Ca$_2$RhIr$_3$Sb$_4$ in P$\bar{4}$m2, no. 115; r²SCAN; calcium 3d density of states at the Fermi energy per eV per calcium atom 0.28; rhodium 4d density of states at the Fermi energy per eV per rhodium atom 0.64; iridium 5d density of states at the Fermi energy per eV per iridium atom 0.42; antimony 5s density of states at the Fermi energy per eV per antimony atom 0.022; antimony 5p density of states at the Fermi energy per eV per antimony atom 0.30
Sr2V2OF10 in Cmce; r2SCAN+U; strontium 4d density of states at the Fermi energy per eV per strontium atom 0.021; vanadium 3d density of states at the Fermi energy per eV per vanadium atom 2.59; oxygen 2p density of states at the Fermi energy per eV per oxygen atom 0.001; fluorine 2p density of states at the Fermi energy per eV per fluorine atom 0.10